Task: estimate the r2SCAN+rVV10 with HSE06 band edges result for a Li-on-Cd substitution (Li_{Cd}) in CdErCsTe3 (space group Cmcm) (remark: 4f levels left out).
Answer: (1-/0) CTL above the VBM 0.05 eV and (1-/0) CTL below the CBM 2.15 eV

Task: estimate the DFT-r2SCAN result for the (110) surface plane of Mo3Tm2Si4 (space group P2_1/c).
Answer: WF 3.04 eV